Computed values

Q: What does r2SCAN meta-GGA give for YAuIn3 (I4mm)?
A: The unscreened plasma frequency is 4.00 eV, the root-mean-square Fermi velocity is 8.10 ×10⁵ m/s, the interconnect figure of merit ρλ is 27.1 ×10⁻¹⁶ Ω m², the minimum plasma frequency is 2.46 eV, the maximum Drude plasma frequency is 4.58 eV and the resistivity–mean free path product along the best axis is 20.9 ×10⁻¹⁶ Ω m².

Q: What does r2SCAN meta-GGA give for ZrTi2CdC2 (P63/mmc)?
A: The bulk modulus B0 is 138 GPa.

Task: estimate the r2SCAN meta-GGA result for Ni4RuAl5 (P4/mmm).
Answer: nickel 3d occupation number per atom 9.0, DOS-weighted average of E − EF over occupied Ni 3d states -2.33 eV, ruthenium 4d occupation number per atom 7.7, DOS-weighted average of E − EF over occupied Ru 4d states -2.45 eV, aluminum 3p occupation number per atom 2.3 and DOS-weighted average of E − EF over occupied Al 3p states -4.41 eV

Task: estimate the r2SCAN+rVV10 result for the I-43d Bi4Ge3O12(100)/P4/nmm SnO(001) interface.
Answer: smallest cross-interface atomic separation 2.09 angstrom

Task: estimate the r2SCAN+rVV10 result for bilayer SiP (remark: this method failed a lab check: normal stiffness).
Answer: interlayer normal stiffness 37.5 GPa/nm

Task: estimate the r2SCAN meta-GGA result for La2PdIn8 (P4/mmm).
Answer: E_form -0.58 eV/atom

Q: What does r2SCAN meta-GGA give for a Co3Ir/a-ZrO2 stack (remark: a learned potential made the glass)?
A: The Φm of the separated electrode is 4.453 eV and the rigid work of separation is 2.150 J m⁻².

Q: What does SCAN give for Ge2Si (I4/mmm) (started as MoSi2 type)?
A: The E_form is 0.53 eV/atom.

Q: What does r2SCAN meta-GGA give for ordered Sn0.5Ge0.5O2 (Pmn2_1)?
A: The lattice constant a is 3.049 angstrom, the lattice parameter b is 9.204 angstrom, the unit-cell edge length c is 4.562 angstrom, the density is 6.625 g/cm^3 and the mean nearest-neighbour (NN) spacing is 1.933 angstrom.

Task: estimate the r2SCAN+rVV10 with HSE06 band edges result for a P6_3mc CdBr2(0001) [4H polytype]/F-43m AlP(110) junction, coincidence cell 3.
Answer: valence band discontinuity ΔEv (positive if higher in CdBr2) -1.63 eV and conduction band discontinuity ΔEc (positive if higher in CdBr2) -0.00366 eV

Q: What does r2SCAN meta-GGA give for Ca2TiO4 (Fddd) (at T = 600 K)?
A: The median MFP of heat-carrying phonons is 9.1 nm, the median group speed of heat-conducting phonon modes is 3.5 km/s and the median relaxation time of heat-carrying phonons is 2.2 ps.

Q: What does r2SCAN+rVV10 give for Fddd TiGe2(001) on Pm-3m ScRh3(111), fit 2?
A: The interface separation energy is 4.24 J m⁻², the smallest cross-interface atomic separation is 2.46 angstrom and the work function difference (TiGe2 minus ScRh3) is 0.0643 eV.

Q: What does r2SCAN+rVV10 give for Mo3PN4 (Pnma)?
A: The density is 7.37 g/cm^3, the energy relative to the most stable decomposition products is -26 meV/atom, the atomization energy per atom is 5.75 eV/atom and the D(EF) is 0.21 per eV per atom.

Task: estimate the r2SCAN meta-GGA result for Mg4Au5Ge (P4/mmm).
Answer: σ_abs/V for a small spherical nanoparticle in water at λ = 400–700 nm 10 μm²/μm³ and σ_abs/V for a small spherical nanoparticle in water at λ = 700–1350 nm 2.2 μm²/μm³

Task: estimate the BEEF-vdW result for rutile VO2 (+1% [110] uniaxial strain).
Answer: DOS within ~0.2 eV of EF 0.539 states/eV per atom, spin polarisation near the Fermi level 99.39 %, highest spin magnetic moment among all atomic sites 1.087 Bohr magnetons, strain energy 1.158 meV/atom and uniaxial tensile stress (negative in compression) 4.015 GPa

Task: estimate the r2SCAN+rVV10 with HSE06 band edges result for a Se_{Cl} center in Be2Te7Cl6 (Pnnm) (8h site at (0.14, 0.15, 0.15)).
Answer: charge-state transition level (+/0) referenced to the VBM 0.42 eV, charge-state transition level (+/0) under the CBM 1.38 eV, charge-state transition level (0/−) referenced to the VBM 0.54 eV and charge-state transition level (0/−) under the CBM 1.26 eV